[r²SCAN+rVV10] S2Sb2Se (P21, monoclinic): unit cell volume (Z = 2) = 273.7 Å³, volume per atom = 27.37 Å³
[SevenNet-0 (machine-learned potential)] AlPtTi (P63/mmc, hexagonal): unit cell volume = 92.90 Å³, number of formula units Z = 2
[optB88-vdW] Al3BN2P2 (P-4m2, tetragonal): unit cell volume = 104.4 Å³, number of atoms in the cell = 8
[r²SCAN+U] Cs3CoFeO5 (Ama2): unit cell volume = 871.2 Å³, number of formula units Z = 4
[DFT-r2SCAN] CoGe2 (cobalt digermanide) (Cmce, orthorhombic): unit cell volume = 338.9 Å³, number of atoms in the cell = 24, volume per atom = 14.12 Å³
[DFT-PBEsol] Zr3N4 (zirconium(IV) nitride) (R-3m, rhombohedral): unit cell volume (hexagonal axes) = 252.8 Å³, number of atoms in the cell = 21, volume per atom = 12.04 Å³
[DFT-HSE06] Hg4MgTe5 (I-4m2, tetragonal): unit cell volume = 701.2 Å³, number of formula units Z = 2, volume per atom = 35.06 Å³
[B3LYP] Mn2Al3Si3O11(OH)3 (P21/m): unit cell volume = 466.5 Å³, number of formula units Z = 2
[DFT-r2SCAN] Ag2Cs2HfS3Se (P1, triclinic): unit cell volume = 271.6 Å³, number of atoms in the cell = 9
[SevenNet-0 (machine-learned potential)] C5Ta4 (I4/m, tetragonal): unit cell volume = 220.1 Å³, number of formula units Z = 2, volume per atom = 12.23 Å³
[rev-vdW-DF2] MoS2SeTeW (P3m1, trigonal): unit cell volume = 121.0 Å³, number of formula units Z = 1
[DFT-r2SCAN] PuTi2O6 (C2/m): unit cell volume (18 atoms) = 222.1 Å³